Simulation summary

Compound; Space group; Functional; Result
RbFr₂AsF₆; Fm-3m, No. 225; r²SCAN; "average Bader charge of Fr 0.94 e; average Bader charge of Rb 0.90 e; average Bader charge of As 2.01 e; average Bader charge of F -0.80 e"
Ti2TaZnC; P4/mmm; r²SCAN; "average Bader charge of Ti 1.32 e; average Bader charge of Ta 0.83 e; average Bader charge of Zn -1.13 e; average Bader charge of C -2.35 e"
Al₄Y₄O₁₁; Pm, No. 6; r²SCAN; "average Bader charge of Y 2.16 e; average Bader charge of Al 2.31 e; average Bader charge of O -1.62 e"
Ir₃Rh₂V₃; Immm, No. 71; r²SCAN; "average Bader charge of V 1.25 e; average Bader charge of Rh -0.40 e; average Bader charge of Ir -0.99 e"
RuGd₃; Pnma, No. 62; r²SCAN; "average Bader charge of Gd 0.80 e; average Bader charge of Ru -2.39 e"
MgAgRb₂Cl₅; Cmc2₁, No. 36; r2SCAN+rVV10; "average Bader charge of Rb 0.86 e; average Bader charge of Ag 0.54 e; average Bader charge of Mg 1.74 e; average Bader charge of Cl -0.80 e"
BiPdSb; P2₁3, No. 198; r²SCAN; "average Bader charge of Pd -0.53 e; average Bader charge of Bi 0.35 e; average Bader charge of Sb 0.18 e"
Hf4CuSi3; Pmm2; r²SCAN; "average Bader charge of Hf 1.39 e; average Bader charge of Cu -1.32 e; average Bader charge of Si -1.41 e"
CuCrMg₁₄; Amm2, No. 38; r²SCAN; "average Bader charge of Cr -3.22 e; average Bader charge of Cu -3.32 e"
Rb2Zr3OF12; R-3m; r²SCAN; "average Bader charge of Rb 0.93 e; average Bader charge of Zr 2.87 e; average Bader charge of O -1.27 e; average Bader charge of F -0.77 e"
C₁₆H₂₄AgKN₄O₁₂; I4/m, No. 87; r2SCAN+rVV10; "average Bader charge of K 0.93 e; average Bader charge of Ag 1.14 e; average Bader charge of C 0.75 e; average Bader charge of O -1.25 e; average Bader charge of N -1.25 e; average Bader charge of H 0.25 e"
OsYb₂B₆; Pbam, No. 55; r²SCAN; "average Bader charge of Yb 1.56 e; average Bader charge of Os -0.09 e; average Bader charge of B -0.50 e"
Ca6ZnAl; I4/mmm; r²SCAN; "average Bader charge of Ca 0.70 e; average Bader charge of Zn -1.87 e; average Bader charge of Al -2.35 e"
Al₅TiMg₂; I4/mmm, No. 139; r²SCAN; "average Bader charge of Mg 1.48 e; average Bader charge of Ti 0.92 e; average Bader charge of Al -0.78 e"
Pd₈HfMg₂; C2/m, No. 12; r²SCAN; "average Bader charge of Mg 1.59 e; average Bader charge of Hf 1.87 e; average Bader charge of Pd -0.63 e"
PuTl₃F₇; Cm, No. 8; r2SCAN+U; "average Bader charge of Tl 0.88 e; average Bader charge of Pu 2.76 e; average Bader charge of F -0.77 e"
CaY2ZrN4; P2/m; r²SCAN; "average Bader charge of Ca 1.42 e; average Bader charge of Y 1.95 e; average Bader charge of Zr 2.28 e; average Bader charge of N -1.90 e"
Fe₈V₄Tb; I4/mmm, No. 139; r²SCAN; "average Bader charge of Tb 1.48 e; average Bader charge of V 0.66 e; average Bader charge of Fe -0.52 e"
Al₄Pd₂RhLa; R-3m, No. 166; r²SCAN; "average Bader charge of La 1.36 e; average Bader charge of Rh -2.35 e; average Bader charge of Pd -2.21 e; average Bader charge of Al 1.35 e"
Ni5SiSb; P4/mmm; r²SCAN; "average Bader charge of Ni -0.17 e; average Bader charge of Si 0.59 e; average Bader charge of Sb 0.27 e"
Ti2CrPt; P4/mmm; r²SCAN; "average Bader charge of Ti 1.23 e; average Bader charge of Cr -0.77 e; average Bader charge of Pt -1.69 e"
LiCdNp2O8; Cmm2; r2SCAN+U; "average Bader charge of Li 0.93 e; average Bader charge of Cd 1.43 e; average Bader charge of Np 2.90 e; average Bader charge of O -1.02 e"
Ga₂Au₄CuLa; R-3m, No. 166; r²SCAN; "average Bader charge of La 1.71 e; average Bader charge of Cu 0.34 e; average Bader charge of Au -0.78 e; average Bader charge of Ga 0.53 e"
ZnCd₂Rb₃F₉; P-3m1, No. 164; r²SCAN; "average Bader charge of Rb 0.91 e; average Bader charge of Cd 1.49 e; average Bader charge of Zn 1.52 e; average Bader charge of F -0.80 e"